Calculated properties

| compound | symmetry | case | theory | remark | result | experiment |
|---|---|---|---|---|---|---|
| Ni3Cu4Zn | C2/m, #12 | - | r2SCAN | - | shortest Cu–Cu bond length 2.48 Å; shortest Ni–Ni bond length 2.48 Å; minimum Ni–Zn interatomic distance 2.48 Å | - |
| Sr2CrWO6 | I4/mmm, #139 | - | r2SCAN+U shifted to the HSE06 gap | - | long-wavelength refractive index 2.30; high-frequency dielectric constant ε∞ 5.31; index of refraction at 589 nm 2.46; Δn(λ → ∞) 0.061; birefringence value (Δn) at λ = 589 nm 0.067; direct-transition absorption onset at α = 1 × 10⁴ cm⁻¹ 2.70 eV | - |
| Ba3RuFe2S9 | P-3m1, #164 | - | HSE06 | doubtful | cell volume per atom 22.0 Å³/atom | - |
| Sc4PtZn3 | Pmmm, #47 | - | r2SCAN | - | lightness (L*) 75; color coordinate a* 0.00; colour coordinate b* 7; CIELAB chroma C* 7 | - |
| HfZn2Ga | P4/mmm, #123 | - | r2SCAN | - | small-sphere absorption in water over the 400–700 nm range 11 μm²/μm³; small-sphere absorption in water over the 700–1350 nm range 7.2 μm²/μm³ | - |
| Ti4CoCu | P4/mmm, #123 | - | r2SCAN + spin-orbit coupling | - | orbital contribution to the Co magnetic moment with spins oriented along the c axis 0.034 μ_B | - |
| ferroelectric orthorhombic HfO2 | - | Si_Hf–Y_Hf center | PBE0 | the host may rearrange around Si_Hf–Y_Hf(+1); the host may rearrange around Si_Hf–Y_Hf(+2) | E(2+/1+) - E_VBM 0.80 eV | - |
| BiInO3 | R3c, #161 | - | r2SCAN | - | maximum thickness-extensional electromechanical coupling k_t² 36.6 %; d33,max 102.8 pC/N; largest e33 over all crystal orientations 4.17 C/m2; largest thin-film transverse piezoelectric coefficient e31,f 5.27 C/m2; maximum longitudinal piezoelectric voltage coefficient 142.5 mV m/N; largest ratio of the squared effective piezoelectric coefficient e31,f to the absolute permittivity 53.4 GPa | - |
| SmSI | R-3m, #166 | - | r2SCAN+rVV10 | - | single-axis rms displacement u_rms (Sm, 0 K) 0.038 Å; single-axis rms displacement u_rms (S, 0 K) 0.051 Å; single-axis rms displacement u_rms (I, 0 K) 0.045 Å | - |
| CaPtO3 | Cmcm, #63 | - | PET-OMAD, Reuss's bound at 300 K, on a structure that the potential relaxed and DFT didn't | - | incompressibility 149 GPa | - |
| SrRuSn4 | I4/mcm, #140 | - | r2SCAN | - | incompressibility 52 GPa | - |
| In6N5As | P31m, #157 | - | r2SCAN | without LO-TO splitting | highest-frequency Γ mode without LO–TO splitting 566 cm⁻¹ | - |
| KPbSb | P63mc | - | HSE06 | - | calculated electronic band gap 0.65 eV | - |
| Y2Mn4Co3C3 | C2/c, #15 | - | r2SCAN | - | ρλ product along the least favorable axis 77.0 ×10⁻¹⁶ Ω m² | - |
| NbNiCuZn | F-43m, #216 | - | r2SCAN | - | modulus of rigidity 57.4 GPa; Young's modulus 156 GPa; ν 0.36; ρ 8.81 g/cm^3; inverse volume compressibility 183 GPa; universal anisotropy factor AU 2.4 | - |
| In2Te2Se | Cc, #9 | point defect V_Te, site 4a at 0.15 0.28 0.9 | HSE06 | further charges may be stable | E(2+/0) - E_VBM 0.52 eV; E_CBM - E(2+/0) 1.17 eV; E(0/2-) - E_VBM 1.26 eV; E_CBM - E(0/2-) 0.43 eV | - |
| Pt7Ni2 | P-31m, #162 | - | HSE12s | - | average DOS within approximately ±0.2 eV of the Fermi level 0.448 states/eV per atom; spin polarisation in the vicinity of the Fermi level -23.39 %; max. atomic spin moment ms 1.642 μ_B | - |
| SrZnTe2 | Pnma | - | r2SCAN+rVV10 | - | calculated lowest direct bandgap 1.61 eV | - |
| BaTi5O11 | P21/c, #14 | point defect Ti_i | r2SCAN with HSE06 band edges | further charges may be stable | unpaired-electron count n_unp at a net charge of +4 0.00; unpaired-electron count n_unp at a net charge of +3 1; unpaired-electron count n_unp at a net charge of +1 1; unpaired-electron count n_unp at a net charge of 0 0.00 | - |
| Rb2UO2Se2 | C2/m | - | r2SCAN shifted to the HSE06 gap + spin-orbit coupling | - | refractive index for 589 nm light polarised at an angle of 20° to the a-axis 1.99; refractive index at 589 nm at 10° to the c axis 2.48; refractive index for 589 nm light polarised parallel to the b-axis 3.03 | - |
| Sn0.66Zn0.29Si0.05O1.71 glass | - | - | r2SCAN+rVV10 | a learned potential made the glass | Cahill-Pohl minimum thermal conductivity at room temperature 0.95 W m⁻¹ K⁻¹; glass-limit thermal conductivity from Cahill's formula for T ≫ ΘD 1.1 W m⁻¹ K⁻¹; longitudinal sound velocity 5.25 km s⁻¹; S-wave velocity 2.60 km s⁻¹ | - |
| Tl2MnCrBr6 | I4/m, #87 | - | r2SCAN+U+rVV10 shifted to the HSE06 gap | - | direct-transition absorption onset at α = 1 × 10⁴ cm⁻¹ 3.88 eV; calculated optical absorption onset relative to Eg 1.16 eV; direct-transition absorption onset at α = 10 × 10⁴ cm⁻¹ 4.11 eV; linear absorption coefficient (direct transitions, 589 nm) 0.00 per μm; photovoltaic efficiency limit of a 0.5 μm film from direct optical transitions 0.9 % | - |
| Zr5O2 | C2/c, #15 | - | r2SCAN | - | lightness (L*) 76; color coordinate a* -1; colour coordinate b* 1; CIELAB chroma C* 2 | - |
| BeO | I4/m, #87 | - | r2SCAN | - | energy offset between the first and second valence bands 0.04 eV | - |
| LiCe2HO3 | Immm, #71 | - | r2SCAN | - | mean Li Bader volume 2.6 Å^3; mean Ce Bader volume 17.1 Å^3; mean O Bader volume 13.0 Å^3; mean H Bader volume 7.5 Å^3 | - |
| LaGe5 | Immm, #71 | +1.5% biaxial strain in the (100) plane | PET-OMat-S (machine-learned potential) | - | lowest optical phonon frequency at Γ (imaginary shown as negative) 55.77 cm⁻¹ | - |
| guanajuatite (Bi2Se3) | - | - | r2SCAN+rVV10 | - | highest phonon frequency ω_max 193 cm⁻¹; arithmetic mean of the phonon frequencies 105 cm⁻¹; Debye temperature from the mean lattice vibrational frequency 201 K; largest gap in the phonon spectrum 0 cm⁻¹; zero-point energy 19.4 meV per atom; specific heat at constant volume at 298 K 0.186 J/(g K) | Bi2Se3 (R-3m): Debye temperature 182 K |
| LaHfSbO6 | P312, #149 | - | r2SCAN | - | modulus of rigidity 57.2 GPa; Young's modulus 151 GPa; ν 0.32; ρ 6.84 g/cm^3; inverse volume compressibility 132 GPa; universal anisotropy factor AU 0.72 | - |
| Ba6Te3Se2S | C2/m | at 600 K | r2SCAN+rVV10 | - | third-order anharmonic force in classically sampled thermal configurations as a percent of the harmonic force 28; percentage contribution of four-phonon processes to the scattering of heat-carrying phonons 16; percentage of κ_lat carried by phonon coherences 12 | - |
| Pt2Sc2O7 | Fd-3m, #227 | point defect V_Sc^0, Sc-rich | r2SCAN | - | E_f (unrelaxed) 14.21 eV; change in net magnetisation 3 μ_B | - |
| Y2PtPd5 | Pbam, #55 | point defect Kr_i^0, 32-atom cell | HISS | - | average DOS within approximately ±0.4 eV of the Fermi level 0.223 states/eV per atom | - |
| PbFe(BO3)2 | R-3, #148 | - | r2SCAN+U | - | bulk-to-shear modulus ratio 2.07; longitudinal wave velocity 6.15 km s⁻¹; vt 3.33 km s⁻¹; average elastic wave velocity vm 3.72 km s⁻¹; T_Debye 501 K; minimum lattice thermal conductivity 1.5 W m⁻¹ K⁻¹ | - |